## triclinic C12H20N14Ni (P-1)
r2SCAN+rVV10 results
electrons per atom (filled shells, Ni 3d): 8.3
band centre from the valence band top (filled shells, Ni 3d): -1.62 eV
electrons per atom (filled shells, C 2p): 2.6
band centre from the valence band top (filled shells, C 2p): -6.31 eV
electrons per atom (filled shells, N 2p): 3.5
band centre from the valence band top (filled shells, N 2p): -4.92 eV

## Si2N2O (Cmc21), interstitial H
PBE0 results
transition level above valence band (+1/-1): 4.21 eV

## Rb3PO4 (Pnma)
r2SCAN results
elastic constant (C44): 20.3 GPa
elastic constant (C55): 17.8 GPa
elastic constant (C66): 22.2 GPa

## cubic As1 Rh1 Se1 (P213), negative charge carriers (e⁻)
r2SCAN + SOC results
remark: The undoped crystal's own electrons and holes change the coefficient by 10 μV/K or more up to 10¹⁹ per cm³ at 900 K, and the second set's often at heavier doping and lower temperature too. Those values hang on the gap, and on giving electrons and holes the same relaxation time. r2SCAN usually makes a gap too narrow. HSE06 gives these bands a gap of 1.47 eV
Seebeck coefficient at 600 K (doping 1e+18 per cm³): -752 μV/K
Seebeck coefficient at 600 K (doping 1e+19 per cm³): -554 μV/K
Seebeck coefficient at 600 K (doping 1e+20 per cm³): -360 μV/K
Seebeck coefficient at 600 K (doping 1e+21 per cm³): -188 μV/K

## triclinic C9H14N3O10S3Sm (P-1)
r2SCAN+rVV10 results
nearest neighbours (H–O): 0.97 Å
nearest neighbours (H–C): 1.09 Å
nearest neighbours (C–O): 1.25 Å
nearest neighbours (N–C): 1.33 Å
nearest neighbours (C–S): 1.74 Å
nearest neighbours (Sm–O): 2.38 Å

## CdF2(110)/CuBS2(101) stack
r2SCAN+rVV10 results
work of separation: 0.724 J/m²
shortest distance across: 1.39 Å
interface dipole: -0.785 eV

## LiTaO2 (P63/mmc)
r2SCAN results
volume: 9.5 Å³ per atom

## Sr3In2Sn2 (Immm)
r2SCAN results
states at the Fermi level per eV per atom of its element (Sr 4d): 0.32
states at the Fermi level per eV per atom of its element (In 5s): 0.041
states at the Fermi level per eV per atom of its element (In 5p): 0.23
states at the Fermi level per eV per atom of its element (Sn 5s): 0.002
states at the Fermi level per eV per atom of its element (Sn 5p): 0.17

## triclinic C2 Ca1 Cu1 O6 (P-1)
r2SCAN results
elastic constant (C45): 2.3 GPa
elastic constant (C46): -5.0 GPa
elastic constant (C56): -25.5 GPa

## orthorhombic Be1 Cd1 Hg1 O3 (Imm2)
r2SCAN results
density: 8.146 g/cm³
mean distance to the nearest neighbour: 1.959 Å
lattice constant a: 3.096 Å
lattice constant b: 3.101 Å
lattice constant c: 15.71 Å
mean distance from the O site to its 4 nearest neighbours: 2.051 Å

## monoclinic Al3 Cu7 Y2 (P2/m)
r2SCAN results
formation energy: -0.39 eV per atom

## pyrochlore Bi2Pt2O7, carbon atom occupying an oxygen lattice site (C_O), site 48f at 0.42 0.12 0.12
r2SCAN with HSE06 band edges results
remark: further charges may be stable
transition level above valence band (0/-1): 1.22 eV
transition level below conduction band (0/-1): 0.87 eV

## monoclinic Bi1 Ca2 O6 Sb1 (C2/m)
PBEsol results
electron effective mass: 0.57 electron masses

## tetragonal Ga1 Hf1 Zn2 (P4/mmm)
r2SCAN results
shear modulus: 77.3 GPa
Young's modulus: 190 GPa
Poisson ratio: 0.23
density: 9.84 g/cm³
hydrostatic bulk modulus: 117 GPa
universal anisotropy index: 0.10

## BaCo2(PO4)2 (P-3)
HSE06 results
theoretical least direct gap: 5.14 eV

## orthorhombic B1 Mg2 O5 V1 (Pbam)
r2SCAN+U results
energy above hull: 0.0 meV/atom
density: 3.70 g/cm³

## tetragonal Ag1 La1 Sc2 (P4/mmm)
r2SCAN results
shear modulus: 30.0 GPa
Young's modulus: 75.0 GPa
Poisson ratio: 0.25
density: 5.53 g/cm³
hydrostatic bulk modulus: 50.1 GPa
universal anisotropy index: 0.65

## Sc2CF2 (R-3m), +1.5% shear strain between [11-20] and [0001]
LDA results
remark: doubtful
hole mass (harmonic mean over directions): 1.022 m_e

## triclinic Ba2 Bi1 O4 (P1), negative charge carriers (e⁻)
r2SCAN + SOC results
remark: The undoped crystal's own electrons and holes change the coefficient by 10 μV/K or more up to 10¹⁸ per cm³ at 300 K, up to 10¹⁹ at 600 K and up to 10²⁰ at 900 K, and the second set's often at heavier doping and lower temperature too. Those values hang on the gap, and on giving electrons and holes the same relaxation time. r2SCAN usually makes a gap too narrow. HSE06 gives these bands a gap of 0.59 eV
highest power factor over relaxation time (300 K): 15 ×10¹⁰ W/(m K² s)
highest power factor over relaxation time (600 K): 33 ×10¹⁰ W/(m K² s)
highest power factor over relaxation time (900 K): 46 ×10¹⁰ W/(m K² s)

## monoclinic Mo2 Nd1 O9 Sb1 (C2/c), antimony-121 Mössbauer spectra
r2SCAN results
isomer shift against InSb (Sb): -3.77 mm/s
quadrupole coupling (Sb): 17.58 mm/s
field gradient Vzz (Sb): -40.1 ×10²¹ V/m²
field gradient's asymmetry (Sb): 0.04

## BaF2(111)/CaWO4(001) stack
r2SCAN+rVV10 results
work of separation: 0.769 J/m²
shortest distance across: 2.26 Å
interface dipole: -1.00 eV

## β-MgMoO4, +4.5% uniaxial strain along [100]
PBEsol results
remark: doubtful
hole mass (harmonic mean over directions): 5.917 m_e

## orthorhombic ordered Mg0.75Cd0.25O (Pmm2)
PBEsol results
lowest optical phonon at the zone centre (negative if imaginary): 67.02 cm⁻¹

## C15b ZrNi5
OFR2 results
magnetic moment: 0.10 μB per atom